{"compound": "amorphous silicon magnesium aluminum oxide (Mg/(Si+Mg+Al) = 0.32, Al/(Si+Mg+Al) = 0.08)", "method": "r²SCAN", "remark": "a learned potential made the glass", "static dielectric constant": 6.10}
{"compound": "amorphous zinc silicon tungsten oxide (Si/(Zn+Si+W) = 0.3, W/(Zn+Si+W) = 0.14)", "method": "r²SCAN", "remark": "a learned potential made the glass", "static dielectric constant": 10.4}
{"compound": "amorphous silicon aluminum potassium zirconium oxide (Al/(Si+Al+K+Zr) = 0.2, K/(Si+Al+K+Zr) = 0.13, Zr/(Si+Al+K+Zr) = 0.05)", "method": "r²SCAN", "remark": "a learned potential made the glass", "static dielectric constant": 5.518}
{"compound": "a-SiBON (35.6 at.% Si, 3.5 at.% B, 29.8 at.% O and 31.1 at.% N)", "method": "r²SCAN", "remark": "a learned potential made the glass", "static dielectric constant": 5.457}